Within DFT-r2SCAN, Ca₂Pd₆SiB (space group R3̄m) is found to have a wavelength (dip in reflectance) of 700 nm and a reflectance (dip in reflectance) of 45 %.